- SrLa2SbN in P4/mmm, no. 123: r2SCAN+rVV10 avg. Bader charge (Sr) 1.27 e, avg. Bader charge (La) 1.30 e, avg. Bader charge (Sb) -1.99 e, avg. Bader charge (N) -1.88 e
- Ba2AuS (barium gold sulfide) in Pmmn, no. 59: r2SCAN+rVV10 avg. Bader charge (Ba) 1.36 e, avg. Bader charge (Au) -1.24 e, avg. Bader charge (S) -1.47 e
- Rb2MgCl4 (rubidium magnesium chloride) in I4/mmm, no. 139: r2SCAN+rVV10 avg. Bader charge (Rb) 0.87 e, avg. Bader charge (Mg) 1.74 e, avg. Bader charge (Cl) -0.87 e
- intermetallic YMg2 in Pnma, no. 62: r2SCAN avg. Bader charge (Y) 0.93 e, avg. Bader charge (Mg) -0.46 e
- Ba3Sr3As4P2 in P-62m, no. 189: r2SCAN+rVV10 avg. Bader charge (Ba) 1.27 e, avg. Bader charge (Sr) 1.42 e, avg. Bader charge (As) -1.35 e, avg. Bader charge (P) -1.35 e
- intermetallic V6MoFe5 in Immm, no. 71: r2SCAN avg. Bader charge (V) 0.77 e, avg. Bader charge (Mo) -0.80 e, avg. Bader charge (Fe) -0.76 e
- LaInS2 (lanthanum indium sulfide) in R3m, no. 160: r2SCAN+rVV10 avg. Bader charge (La) 1.89 e, avg. Bader charge (In) 0.65 e, avg. Bader charge (S) -1.27 e
- intermetallic La13Zn2 in P-1, no. 2: r2SCAN avg. Bader charge (La) 0.22 e, avg. Bader charge (Zn) -1.45 e
- Hf2Co in Fd-3m: r2SCAN avg. Bader charge (Hf) 0.97 e, avg. Bader charge (Co) -1.95 e
- Sr3GaSb3 (strontium gallium antimonide) in P21/c, no. 14: r2SCAN+rVV10 avg. Bader charge (Sr) 1.42 e, avg. Bader charge (Ga) 0.08 e, avg. Bader charge (Sb) -1.44 e
- NiRh2ZnC (nickel rhodium zinc carbide) in P4/mmm, no. 123: r2SCAN avg. Bader charge (Ni) 0.35 e, avg. Bader charge (Rh) -0.01 e, avg. Bader charge (Zn) 0.52 e, avg. Bader charge (C) -0.84 e
- BaAl2Se4 (barium aluminum selenide) in I4/m, no. 87: r2SCAN+rVV10 avg. Bader charge (Ba) 1.57 e, avg. Bader charge (Al) 2.23 e, avg. Bader charge (Se) -1.51 e
- CaZnSi (calcium zinc silicide) in P63/mmc, no. 194: r2SCAN avg. Bader charge (Ca) 1.41 e, avg. Bader charge (Zn) -0.23 e, avg. Bader charge (Si) -1.18 e
- intermetallic SrRhAl2 in Cmcm, no. 63: r2SCAN avg. Bader charge (Sr) 1.33 e, avg. Bader charge (Rh) -3.52 e, avg. Bader charge (Al) 1.09 e
- intermetallic LaPtAg in Pmma, no. 51: r2SCAN avg. Bader charge (La) 1.62 e, avg. Bader charge (Pt) -1.16 e, avg. Bader charge (Ag) -0.46 e
- intermetallic MgNiPt6 in P4/mmm, no. 123: r2SCAN avg. Bader charge (Mg) 1.66 e, avg. Bader charge (Ni) 0.57 e, avg. Bader charge (Pt) -0.37 e
- Mn3Ge (manganese germanide) in Pmmn, no. 59: r2SCAN avg. Bader charge (Mn) 0.28 e, avg. Bader charge (Ge) -0.85 e
- intermetallic Cu4Au3Al in Immm, no. 71: r2SCAN avg. Bader charge (Cu) 0.20 e, avg. Bader charge (Au) -0.89 e, avg. Bader charge (Al) 1.85 e
- intermetallic Sr2AuIn in P4/mmm, no. 123: r2SCAN avg. Bader charge (Sr) 1.31 e, avg. Bader charge (Au) -1.43 e, avg. Bader charge (In) -1.20 e
- Ba2Au2SnP (barium gold tin phosphide) in P-6m2, no. 187: r2SCAN avg. Bader charge (Ba) 1.36 e, avg. Bader charge (Au) -0.81 e, avg. Bader charge (Sn) -0.21 e, avg. Bader charge (P) -0.89 e
- intermetallic CaYGa2Al2 in P-3m1, no. 164: r2SCAN avg. Bader charge (Ca) 1.40 e, avg. Bader charge (Y) 1.62 e, avg. Bader charge (Ga) -2.29 e, avg. Bader charge (Al) 0.78 e
- C10H10CuN6O6 in P-1, no. 2: r2SCAN+rVV10 avg. Bader charge (Cu) 1.17 e, avg. Bader charge (C) 0.45 e, avg. Bader charge (O) -0.55 e, avg. Bader charge (N) -0.57 e, avg. Bader charge (H) 0.10 e
- SrIr4Ga2Ge4 (strontium iridium gallium germanide) in I-42m, no. 121: r2SCAN avg. Bader charge (Sr) 1.40 e, avg. Bader charge (Ir) -1.01 e, avg. Bader charge (Ga) 0.56 e, avg. Bader charge (Ge) 0.38 e
- K2LiInAs2 (potassium lithium indium arsenide) in Cmce, no. 64: r2SCAN+rVV10 avg. Bader charge (K) 0.75 e, avg. Bader charge (Li) 0.87 e, avg. Bader charge (In) 0.60 e, avg. Bader charge (As) -1.48 e